Simulation summary

According to r2SCAN, the Mg-Ir-Sn compound Mg2Ir3Sn (space group P-3m1) has an interband ε2 (3 eV) of 11 and an interband ε2 (5 eV) of 6.8.
At the r2SCAN level, LaAu2Ga2 (space group I4/mmm) shows an interband ε2 (3 eV) of 10 and an interband ε2 (5 eV) of 6.1.
At the r2SCAN level, the La-Mg compound La5Mg (space group P4/mmm) shows an interband ε2 (0.5 eV) of 63, an interband ε2 (0.75 eV) of 46, an interband ε2 (1 eV) of 46, an interband ε2 (1.25 eV) of 38, an interband ε2 (1.5 eV) of 31 and an interband ε2 (2 eV) of 21.
According to r2SCAN, Sc2ZrRh3 (space group P4/mmm) has an interband ε2 (3 eV) of 7.9 and an interband ε2 (5 eV) of 14.
At the r2SCAN level, La2Ni3ZnSn4 (space group P-4m2) shows an interband ε2 (0.5 eV) of 46, an interband ε2 (0.75 eV) of 31, an interband ε2 (1 eV) of 20, an interband ε2 (1.25 eV) of 16, an interband ε2 (1.5 eV) of 16 and an interband ε2 (2 eV) of 15.
At the r2SCAN level, the La-Mg-Ir-In compound LaMgIrIn3 (space group Pmma) shows an interband ε2 (0.5 eV) of 22, an interband ε2 (0.75 eV) of 16, an interband ε2 (1 eV) of 16, an interband ε2 (1.25 eV) of 28, an interband ε2 (1.5 eV) of 31 and an interband ε2 (2 eV) of 27.
At the r2SCAN level, the Sr-Mg-Pd compound Sr3Mg7Pd4 (space group C2/m) shows an interband ε2 (3 eV) of 5.4 and an interband ε2 (5 eV) of 2.4.
According to r2SCAN, HfZr2Ir2PdAl3 (space group Amm2) has an interband ε2 (3 eV) of 14 and an interband ε2 (5 eV) of 10.
According to r2SCAN, LaIr2Al3 (space group P6/mmm) has an interband ε2 (0.5 eV) of 59, an interband ε2 (0.75 eV) of 54, an interband ε2 (1 eV) of 30, an interband ε2 (1.25 eV) of 20, an interband ε2 (1.5 eV) of 13 and an interband ε2 (2 eV) of 11.
According to r2SCAN, the Zr-Cu-Ag compound ZrCuAg (space group P-6m2) has an interband ε2 (3 eV) of 10 and an interband ε2 (5 eV) of 5.5.
According to r2SCAN+rVV10, Rb2InSb2 (space group C2/m) has an interband ε2 (0.5 eV) of 3.0, an interband ε2 (0.75 eV) of 3.3, an interband ε2 (1 eV) of 3.3, an interband ε2 (1.25 eV) of 3.6, an interband ε2 (1.5 eV) of 4.9 and an interband ε2 (2 eV) of 8.3.
According to r2SCAN, the Mg-Ag-Au compound Mg2AgAu (space group Fm-3m) has an interband ε2 (0.5 eV) of 36, an interband ε2 (0.75 eV) of 14, an interband ε2 (1 eV) of 16, an interband ε2 (1.25 eV) of 22, an interband ε2 (1.5 eV) of 18 and an interband ε2 (2 eV) of 24.
According to r2SCAN, the Cu-Ag compound Cu3Ag (space group C2/m) has an interband ε2 (0.5 eV) of 78, an interband ε2 (0.75 eV) of 25, an interband ε2 (1 eV) of 9.0, an interband ε2 (1.25 eV) of 3.9, an interband ε2 (1.5 eV) of 2.2 and an interband ε2 (2 eV) of 6.3.
According to r2SCAN, the Pd-Cu-In compound Pd4Cu3In2 (space group C2/m) has an interband ε2 (3 eV) of 7.6 and an interband ε2 (5 eV) of 5.6.
According to r2SCAN, the nickel gallium germanide Ni2GaGe2 (space group Pmmn) has an interband ε2 (3 eV) of 11 and an interband ε2 (5 eV) of 14.
At the r2SCAN level, La2Pt4Ge3Bi (space group P-4m2) shows an interband ε2 (3 eV) of 9.7 and an interband ε2 (5 eV) of 9.5.
According to r2SCAN, the barium palladium germanide Ba2Pd2Ge (space group Fdd2) has an interband ε2 (0.5 eV) of 27, an interband ε2 (0.75 eV) of 22, an interband ε2 (1 eV) of 29, an interband ε2 (1.25 eV) of 33, an interband ε2 (1.5 eV) of 28 and an interband ε2 (2 eV) of 16.
At the r2SCAN level, the Sc-Mg-In compound Sc4MgIn5 (space group P4/mmm) shows an interband ε2 (3 eV) of 16 and an interband ε2 (5 eV) of 9.2.
At the r2SCAN+U level, the barium bismuth manganese oxide Ba2BiMnO6 (space group Fm-3m) shows an interband ε2 (3 eV) of 1.5 and an interband ε2 (5 eV) of 2.0.
At the r2SCAN level, the manganese cobalt carbide MnCo3C (space group Pm-3m) shows an interband ε2 (0.5 eV) of 19, an interband ε2 (0.75 eV) of 21, an interband ε2 (1 eV) of 22, an interband ε2 (1.25 eV) of 27, an interband ε2 (1.5 eV) of 27 and an interband ε2 (2 eV) of 24.
According to r2SCAN+rVV10, La6SbP2Se3 (space group C2/m) has an interband ε2 (0.5 eV) of 23, an interband ε2 (0.75 eV) of 5.5, an interband ε2 (1 eV) of 2.1, an interband ε2 (1.25 eV) of 1.1, an interband ε2 (1.5 eV) of 0.66 and an interband ε2 (2 eV) of 2.3.
At the r2SCAN level, Ta8Nb3 (space group C2/m) shows an interband ε2 (3 eV) of 17 and an interband ε2 (5 eV) of 18.
According to r2SCAN, RuSmAsO (space group P4/nmm) has an interband ε2 (3 eV) of 10 and an interband ε2 (5 eV) of 5.4.
According to r2SCAN, Co2GeS4 (space group Fd-3m) has an interband ε2 (3 eV) of 7.2 and an interband ε2 (5 eV) of 8.7.